In$_2$O$_7$Si$_2$ (space group C2/m) | r2SCAN meta-GGA | smallest commensurate supercell area on Si(001) with at most 2% strain: 148 Å² | epitaxial strain on Si(001) (best simple match): 15.8 %